DFT results

r²SCAN run on Ga2Au5Ag (Immm) finished: energy above hull = 68 meV/atom, cohesive energy = 3.28 eV/atom, states at Fermi level = 0.31 per eV per atom, unenhanced Sommerfeld coefficient = 5.76 mJ/(mol K²), density = 14.67 g/cm³, formation energy with spin-orbit coupling = -0.077 eV/atom
PBEsol+DMFT run on Ir3Ti2Mg (P4/mmm) finished: electronic heat capacity coefficient γ = 8.346 mJ/(mol K²)
r²SCAN+rVV10 run on amorphous Al94Mg6 oxynitride with 50% N (remark: a learned potential made the glass) finished: vibrational entropy at 300 K = 1.48 k_B per atom, zero-point energy = 92.7 meV/atom
r²SCAN run on Pt9Pd2Rh (P4/mmm) finished: energy above hull = 4 meV/atom, cohesive energy = 5.43 eV/atom, states at Fermi level = 1.52 per eV per atom, unenhanced Sommerfeld coefficient = 43.0 mJ/(mol K²), density = 18.94 g/cm³, formation energy with spin-orbit coupling = -0.031 eV/atom
PBEsol+DMFT run on VW (P4/nmm), (001) surface, 12.2 Å film finished: electronic heat capacity coefficient γ = 7.340 mJ/(mol K²)
r²SCAN run on HfNb (P21/m) finished: energy above hull = 72 meV/atom, cohesive energy = 6.32 eV/atom, states at Fermi level = 1.30 per eV per atom, unenhanced Sommerfeld coefficient = 6.12 mJ/(mol K²), density = 11.24 g/cm³, formation energy with spin-orbit coupling = 0.069 eV/atom
r²SCAN run on ZrTa3 (Cmmm) finished: energy above hull = 106 meV/atom, cohesive energy = 7.29 eV/atom, states at Fermi level = 1.39 per eV per atom, unenhanced Sommerfeld coefficient = 13.12 mJ/(mol K²), density = 13.77 g/cm³, formation energy with spin-orbit coupling = 0.095 eV/atom
PBEsol+DMFT run on Heusler NbCo2Al (Fm-3m) finished: electronic heat capacity coefficient γ = 27.020 mJ/(mol K²)
r²SCAN run on CoNb3S6 (P6322) finished: vibrational entropy (50 K) = 12 J/(mol K), vibrational entropy (100 K) = 54 J/(mol K), vibrational entropy (200 K) = 154 J/(mol K), vibrational entropy (298 K) = 235 J/(mol K), vibrational entropy (600 K) = 396 J/(mol K), vibrational entropy (1000 K) = 521 J/(mol K)
r²SCAN run on SnIn2Ba6 (Immm) finished: energy above hull = 87 meV/atom, cohesive energy = 2.71 eV/atom, states at Fermi level = 0.74 per eV per atom, unenhanced Sommerfeld coefficient = 15.75 mJ/(mol K²), density = 4.59 g/cm³, formation energy with spin-orbit coupling = -0.465 eV/atom
r²SCAN run on V2RuGe (Ama2) finished: energy above hull = 14 meV/atom, cohesive energy = 5.32 eV/atom, states at Fermi level = 0.56 per eV per atom, unenhanced Sommerfeld coefficient = 5.24 mJ/(mol K²), density = 8.62 g/cm³
r²SCAN, harmonic, at constant volume run on Ga26BiN27 (Fm-3m) finished: harmonic heat capacity at 298 K by r2SCAN = 1080 J/(mol K)
r²SCAN run on PdIrHfMg (F-43m) finished: energy above hull = 66 meV/atom, cohesive energy = 5.64 eV/atom, states at Fermi level = 0.46 per eV per atom, unenhanced Sommerfeld coefficient = 4.28 mJ/(mol K²), density = 12.64 g/cm³, formation energy with spin-orbit coupling = -0.813 eV/atom
a learned potential, quasi-harmonic to first order, at constant pressure, without any electrons' part, on a structure that the potential relaxed and DFT didn't run on ilmenite-type magnesium metagermanate (MgGeO3) (R-3) finished: heat capacity at constant pressure at 300 K by a learned potential = 87.5 J/(mol K)
r²SCAN run on Ni2Y6Ge (Immm) finished: energy above hull = 65 meV/atom, cohesive energy = 4.60 eV/atom, states at Fermi level = 0.92 per eV per atom, unenhanced Sommerfeld coefficient = 19.62 mJ/(mol K²), density = 5.39 g/cm³
r²SCAN+rVV10 run on Au2NpRbSb2 (P-3m1) finished: energy above hull = 0.0 meV/atom, cohesive energy = 3.81 eV/atom, states at Fermi level = 0.12 per eV per atom, unenhanced Sommerfeld coefficient = 1.74 mJ/(mol K²), density = 9.09 g/cm³, formation energy with spin-orbit coupling = -0.628 eV/atom
PBEsol+DMFT run on Cu3Ni2Co2 (Imm2), at 8 GPa finished: electronic heat capacity coefficient γ = 106.40 mJ/(mol K²)
PBEsol+DMFT run on Pt2IrRh (F222) finished: electronic heat capacity coefficient γ = 13.308 mJ/(mol K²)
r²SCAN run on InCu2La (Pmma) finished: energy above hull = 35 meV/atom, cohesive energy = 3.86 eV/atom, states at Fermi level = 0.73 per eV per atom, unenhanced Sommerfeld coefficient = 6.92 mJ/(mol K²), density = 7.64 g/cm³
r²SCAN run on Zr6ON5 (C2/m) finished: energy above hull = 53 meV/atom, cohesive energy = 7.14 eV/atom, states at Fermi level = 0.37 per eV per atom, unenhanced Sommerfeld coefficient = 10.6 mJ/(mol K²), density = 7.25 g/cm³
r²SCAN run on AgMgBa2 (Cmcm) finished: energy above hull = 41 meV/atom, cohesive energy = 2.29 eV/atom, states at Fermi level = 1.02 per eV per atom, unenhanced Sommerfeld coefficient = 9.56 mJ/(mol K²), density = 4.59 g/cm³
r²SCAN run on AlZn4Cu2 (Cmmm) finished: energy above hull = 69 meV/atom, cohesive energy = 2.52 eV/atom, states at Fermi level = 0.20 per eV per atom, unenhanced Sommerfeld coefficient = 3.22 mJ/(mol K²), density = 7.35 g/cm³
r²SCAN run on LaAu2InGe (P4/nmm) finished: energy above hull = 0.0 meV/atom, cohesive energy = 4.13 eV/atom, states at Fermi level = 0.34 per eV per atom, unenhanced Sommerfeld coefficient = 4.00 mJ/(mol K²), density = 10.71 g/cm³, formation energy with spin-orbit coupling = -0.742 eV/atom
r²SCAN+U+rVV10 run on Ni(NO3)2·2H2O (P21/c) finished: isochoric heat capacity (50 K) = 34 J/(mol K), isochoric heat capacity (100 K) = 94 J/(mol K), isochoric heat capacity (200 K) = 164 J/(mol K), isochoric heat capacity (298 K) = 207 J/(mol K), isochoric heat capacity (600 K) = 279 J/(mol K), isochoric heat capacity (1000 K) = 318 J/(mol K)
r²SCAN+rVV10 run on amorphous Mg45Hf31Zr24 oxide (remark: a learned potential made the glass) finished: vibrational entropy at 300 K = 2.23 k_B per atom, zero-point energy = 69.2 meV/atom
PBEsol+DMFT run on Fe6MgGe4, (0001) film, film thickness ~13 Å, plane indexed on the ordered lattice finished: electronic heat capacity coefficient γ = 221.2 mJ/(mol K²)
r²SCAN run on AlBa3HO4 (Pnma) finished: isochoric heat capacity (50 K) = 51.3 J/(mol K), isochoric heat capacity (100 K) = 99.9 J/(mol K), isochoric heat capacity (200 K) = 148.5 J/(mol K), isochoric heat capacity (298 K) = 175.5 J/(mol K), isochoric heat capacity (600 K) = 208.8 J/(mol K), isochoric heat capacity (1000 K) = 217.8 J/(mol K)
PBEsol+DMFT run on RuSrP (P4/nmm), -2.4% (001) biaxial strain finished: electronic heat capacity coefficient γ = 4.068 mJ/(mol K²)
PBEsol+DMFT run on CsCl-type cobalt monosilicide (CoSi) (Pm-3m) finished: electronic heat capacity coefficient γ = 6.676 mJ/(mol K²) [lab value: CoSi (B20, P213): Sommerfeld coefficient = 1.1 mJ/(mol K²)]
r²SCAN run on Pt2La2Si (Immm) finished: energy above hull = 133 meV/atom, cohesive energy = 5.90 eV/atom, states at Fermi level = 0.45 per eV per atom, unenhanced Sommerfeld coefficient = 5.25 mJ/(mol K²), density = 10.37 g/cm³, formation energy with spin-orbit coupling = -1.107 eV/atom
PBEsol+DMFT run on WCo3 (P-6m2) finished: electronic heat capacity coefficient γ = 37.000 mJ/(mol K²)
r²SCAN+rVV10 run on InHg2AgTe4 (I-42m) finished: isochoric heat capacity (50 K) = 114.4 J/(mol K), isochoric heat capacity (100 K) = 167.2 J/(mol K), isochoric heat capacity (200 K) = 190.4 J/(mol K), isochoric heat capacity (298 K) = 195.2 J/(mol K), isochoric heat capacity (600 K) = 198.4 J/(mol K), isochoric heat capacity (1000 K) = 199.2 J/(mol K)